{"compound": "Ba2SrTi3O9 (barium strontium titanium oxide)", "space_group": "P-3m1", "method": "LDA", "m_e* [m0]": 0.54}